First-principles data

Crystal & Symmetry & Theory & Result \\
\hline
Ir$_{2}$CoNiAl$_{4}$ & P4mm & DFT-r2SCAN & volume of the unit cell 100.5 Å³; number of formula units Z 1; volume per atom 12.57 Å³ \\
SnS$_{2}$ & P4$_{2}$/nmc & r2SCAN+D3(BJ) & unit-cell volume (Z = 2) 154.8 Å³ \\
Cu2POF5 & Imm2 & SevenNet-0 (machine-learned potential) & cell volume V 272.5 Å³; number of formula units Z 2 \\
TiSi & Fm$\bar{3}$m & SevenNet-0 (machine-learned potential) & volume of the conventional unit cell 132.7 Å³; number of atoms in the cell 8; volume per atom 16.59 Å³ \\
Sr$_{2}$Co$_{2}$O$_{5}$ & Pmmm & DFT-r2SCAN & unit cell volume (9 atoms) 113.3 Å³ \\
BaCa2Sb2 & I4/mmm & r2SCAN+rVV10 & unit cell volume (Z = 2) 366.4 Å³; volume per atom 36.64 Å³ \\
Li$_{2}$BaPb$_{3}$ & P6/mmm & DFT-r2SCAN & unit-cell volume (Z = 1) 171.0 Å³ \\
CdTe & R3m & DFT-r2SCAN & conventional cell volume (hexagonal axes, 24 atoms) 846.5 Å³; volume per atom 35.27 Å³ \\
K2Pd3US6 & No. 69 & DFT-r2SCAN & unit cell volume (Z = 8) 2330 Å³ \\
In$_{2}$PN & P$\bar{4}$m2 & WC & conventional cell volume (4 atoms) 81.97 Å³ \\
AuAg3 & P-6m2 & MS-PBEl & conventional cell volume (4 atoms) 68.57 Å³ \\
AgCoS$_{2}$ & P6$_{3}$/mmc & r2SCAN+rVV10 & cell volume (Z = 2) 135.4 Å³; volume per atom 16.92 Å³ \\